Computed values

r²SCAN run on SnSi2As4 (P-42m) finished: electrons per atom (filled shells, Sn 5s) = 1.3, band centre from the valence band top (filled shells, Sn 5s) = -7.81 eV, electrons per atom (filled shells, Sn 5p) = 2.3, electrons per atom (filled shells, Si 3p) = 2.5, electrons per atom (filled shells, As 4s) = 1.7, band centre from the valence band top (filled shells, As 4s) = -10.61 eV
DD-RSH-CAM run on chalcopyrite GaCuSe2, +1.6% uniaxial strain along [100], other dimensions held finished: theoretical smallest direct gap = 1.709 eV; vs expt.: unstrained GaCuSe2 (chalcopyrite, I-42d): band gap 1.68 eV (300 K)
r²SCAN run on NpNiSr2S5 (Cmc21) finished: net magnetic moment = 0.00 μB/atom
r²SCAN run on HfO2 (C2/m) finished: mean electron effective mass = 2.30 m_e
HSE06+BSE run on C9H11NS3 (P1) finished: binding energy of the lowest direct exciton = 2.162 eV, energy of the lowest bright exciton = 2.893 eV
HSE06 run on Sc2La2SrO7 (I4/mmm) finished: theoretical band gap = 4.94 eV
r²SCAN run on In2Al2P3Bi (Amm2) finished: formation energy = -0.32 eV/atom
r2SCAN+U run on VCa2O4 (I-42d) finished: Neel temperature = 9.8 K, mean field temperature = 15 K, Curie Weiss temperature = -15 K, magnon bandwidth = 8.0 meV, fastest magnon speed = 3.3 km/s, slowest magnon speed = 2.1 km/s